With DFT (PBEsol), we obtain for Zr3RhSi3Ge2 (P-62m) a computed bandgap of 0.00 eV.

Calculations on Zr3InN (Pmmm) with DFT-LDA yield a computed bandgap of 0.00 eV.